| compound | symmetry | case | functional | remark | result |
|---|---|---|---|---|---|
| Sc$_2$Mn$_3$RhSi$_4$ | P$\bar{4}$m2 | - | r2SCAN | - | (ρλ)_max (worst transport axis) 30.9 ×10⁻¹⁶ Ω m²; transport spin polarisation -53 % |
| In2Al2NAs3 | Cmmm | - | r2SCAN | - | calculated E$_{gap}$ 0.0 eV |
| AgV(SO4)2 | C2/m | - | r2SCAN+U | - | magnetization 0.15 T |
| monolayer SnSe2 on Sb(01-12) | - | - | r2SCAN+rVV10 | - | unrelaxed W$_{sep}$ 0.363 J/m2; contact work function 4.355 eV |
| NaGd$_2$OsO$_6$ | P2$_1$/c | - | r2SCAN | - | energy above the convex hull 0.0 meV per atom; atomization energy per atom 6.04 eV per atom; crystal density 8.28 g cm⁻³; DFT+SOC formation energy -2.611 eV per atom |
| Zn(IO$_3$)$_2$·2H$_2$O | P$\bar{1}$ | - | r2SCAN+rVV10 | - | K/μ 1.65; longitudinal sound velocity 3.87 km s⁻¹; transverse sound velocity 2.24 km s⁻¹; v$_m$ 2.49 km s⁻¹; T$_D$ 331 K; minimum lattice thermal conductivity 0.93 W/mK |
| crystalline MoTi/amorphous ZrO$_2$ interface | - | - | r2SCAN | a learned potential made the glass; this method failed its lab check | effective work function 3.657 eV |
| (N$_2$H$_6$)(AsF$_3$)F$_2$ | Ama2 | - | r2SCAN+rVV10 | - | m$_h$* (∥ b) 3.1 mₑ; m$_h$* along c 3.4 mₑ |
| In$_2$CdF$_4$ | I4/mmm | +1.2% equibiaxial strain in (001) | r2SCAN+rVV10 | - | cell volume per atom 16 Å³ per atom |
| Sr2CaMoO6 | P21/c | - | r2SCAN | - | frequency of the most intense Raman mode 785 1/cm; % of total integrated Raman intensity in the dominant peak 47; scattering efficiency of the strongest Raman line 390 ×10⁻⁹ per cm per sr; Raman efficiency (total) 830 ×10⁻⁹ per cm per sr; orientationally averaged clamped-ion permittivity 4.29 |
| TiHSeBr | R3m | - | r2SCAN+rVV10 | - | calculated energy band gap of an isolated layer 1.60 eV; calculated lowest single-layer direct bandgap 1.66 eV |
| Zr3O | P6322 | at 600 K | r2SCAN | - | 3rd-order/2nd-order force ratio in percent for thermal displacements with classical statistics 20; Γ$_{4ph}$ as a percentage of Γ$_{total}$ for heat-carrying phonons 7; off-diagonal contribution to lattice thermal conductivity in percent 2 |